First-principles data

GW (G0W0@PBE) gives InGa3P4 (P-4m2) a calculated direct band gap of 1.991 eV.
HSE06 predicts that 2H-copper indium oxide (P63/mmc) has a calculated direct band gap of 2.721 eV.